[r2SCAN+U+rVV10] CsLiMoBr6 in C2: electron mass 21° off the [101] direction = 5.9 mₑ, electron mass 11° off the [10−1] direction = 23 mₑ, electron effective mass me* along the b direction = 32 mₑ
[r2SCAN+U] groutite (MnO(OH)): B/G ratio = 1.66, longitudinal wave speed cL = 6.49 km/s, shear-wave speed cs = 3.75 km/s, average elastic wave velocity vm = 4.16 km/s, Debye characteristic temperature = 599 K, theoretical minimum κL = 1.8 W/m-K
[r2SCAN] BaVBiO6 in P312: V/N = 16 A^3/atom
[r2SCAN] HfPt5Al in P4/mmm: bulk modulus K = 216 GPa
[r2SCAN] Ta2CrRu in P4/mmm: V/N = 15 A^3/atom
[r2SCAN] Pt8Al2Ge in C2/m: EFG Vzz (Al) = 2.24 ×10²¹ V/m², EFG asymmetry parameter η at the Al site = 0.29, magnitude of the Al quadrupole coupling constant = 7.94 MHz, highest zero-field quadrupole resonance frequency of the Al nuclei = 2.34 MHz, EFG Vzz (Ge) = -1.87 ×10²¹ V/m²
[LDA] Au3CuIn in P3m1: mean density of states in a window of roughly ±0.4 eV centred on EF = 0.347 states/eV per atom
[r2SCAN, harmonic] Sc2Ti2O7 in C2/m: highest frequency in the r²SCAN phonon dispersion = 995 cm^-1, r2SCAN minimum phonon frequency ω_min over cell-doubling modes (< 0 if imaginary) = 75 cm^-1, high-to-low edge ratio of the lowest-lying vibrational band gap at the r2SCAN level (1 if no gap opens) = 1.02, r2SCAN harmonic volumetric specific heat at 298 K = 2.343 MJ/(m³·K)
[r2SCAN+rVV10] Tl3VO4 in Imm2: modulus of elasticity in shear = 14 GPa, Young's modulus = 36 GPa
[DD-RSH-CAM] SbO2F in Cc, antimony self-interstitial: transition level ε(+5/+3) measured from the VBM = 2.08 eV, transition level ε(+5/+3) measured down from the CBM = 2.86 eV, transition level ε(+3/+1) measured from the VBM = 3.77 eV
[HSE06] alpha-Al2O3 in R-3c, complex of carbon on the aluminum site and calcium on the aluminum site: transition level ε(+1/0) measured from the VBM = 1.04 eV, transition level ε(+1/0) measured down from the CBM = 7.07 eV, transition level ε(0/-1) measured from the VBM = 5.25 eV, transition level ε(0/-1) measured down from the CBM = 2.86 eV, transition level ε(-1/-2) measured from the VBM = 5.40 eV, transition level ε(-1/-2) measured down from the CBM = 2.71 eV
[r2SCAN] double perovskite Ba2DyReO6: nearest-neighbour bond length d(Re–O) = 1.96 Å, nearest-neighbour bond length d(Dy–O) = 2.23 Å, nearest-neighbour bond length d(Ba–O) = 2.97 Å